Computed values

r2SCAN meta-GGA predicts that Sc4SbTe3 (I4/mmm) has a magnetic moment of 0.00 μB/formula unit.
DFT (PBE) gives hexagonal NiCrAs (P-62m) a magnetic moment of 2.81 μB/formula unit.
DFT-LDA predicts that orthorhombic VNb3O8 (Cmmm) (remark: other calculations of this phase find no net moment) has a magnetic moment of 2.22 μB/formula unit.
r2SCAN meta-GGA gives orthorhombic AgRb5Se3 (Cmc2_1) a magnetic moment of 0.00 μB/formula unit.
DFT (PBEsol) gives Rh5Co (P-3m1) a magnetic moment of 1.89 μB/formula unit.
DFT (PBE) gives orthorhombic La2Li2Ge3 (Cmcm) a magnetic moment of 0.00 μB/formula unit.
DFT (PBE) gives CoPtCu2 (P2/m) (remark: another spin order may be lower) a magnetic moment of 1.85 μB/formula unit.
PBEsol+SOC predicts that tetragonal NbCrBa2SO5 (I4mm) (remark: not the ground state) has a magnetic moment of 3.00 μB/formula unit.